{"compound": "In3 Sn1 Zn2", "space_group": "P4/mmm, No. 123", "method": "r2SCAN+SOC", "electronic density of states near the Fermi level (within about 0.2 eV) [states/eV per atom]": 0.415}
{"compound": "wülfingite (zinc(II) hydroxide)", "system": "neutral oxygen-site vacancy (VO), site 4a at 0.12 0.62 0.58, O-rich", "method": "r²SCAN", "formation enthalpy [eV]": 3.66}
{"compound": "Hf1 N4 Nb1 V2", "space_group": "P4/mmm, No. 123", "method": "SCAN", "computed band gap Eg [eV]": 0.00}
{"compound": "Ca1 O9 U1 V2", "space_group": "Pmn2_1, No. 31", "method": "r²SCAN", "Vzz at the Ca nucleus [×10²¹ V/m²]": -1.90, "EFG asymmetry parameter η at the Ca site": 1, "magnitude of the Ca quadrupole coupling constant [MHz]": 1.87, "highest-frequency Ca NQR line [MHz]": 0.358, "Vzz at the U nucleus [×10²¹ V/m²]": 82.9, "EFG asymmetry parameter η at the U site": 0.30}
{"compound": "BaSn2Ge2", "space_group": "I4/mmm", "method": "GGA-PBEsol", "electronic density of states near the Fermi level (within about 0.4 eV) [states/eV per atom]": 0.392}
{"compound": "In2 O5 P1", "space_group": "P-1, No. 2", "system": "hole-type charge carriers", "method": "r2SCAN + spin-orbit coupling", "thermopower at 900 K for a doping level of 1e+18 cm⁻³ [uV/K]": 799, "thermopower at 900 K for a doping level of 1e+19 cm⁻³ [uV/K]": 601, "thermopower at 900 K for a doping level of 1e+20 cm⁻³ [uV/K]": 402, "thermopower at 900 K for a doping level of 1e+21 cm⁻³ [uV/K]": 203}
{"compound": "ordered Mg0.25Zn0.75Au", "space_group": "Im-3m, No. 229", "method": "G0W0 from r2SCAN", "hot-electron lifetime at 2 eV (G0W0) [fs]": 18.8, "inelastic mean free path (IMFP) of 2 eV electrons from G₀W₀ [nm]": 21.9, "inelastic mean free path (IMFP) of 5 eV electrons from G₀W₀ [nm]": 4.6, "G0W0 hole lifetime at 2 eV [fs]": 15.4, "G0W0 hole inelastic mean free path at 2 eV [nm]": 17.0}
{"compound": "Mg4ZnO5", "space_group": "Immm", "method": "PET-OMAD-S (machine-learned potential)", "incompressibility [GPa]": 171}